First-principles data

Calculations on AuBiF6 (space group Fm-3m) with HSE06 yield a volume of the unit cell (32 atoms) of 646.5 Å³.